Calculated properties

## Heusler Ni2HfAl (Fm-3m)
PBE results
unit-cell volume: 226.4 Å³
number of atoms in the cell: 16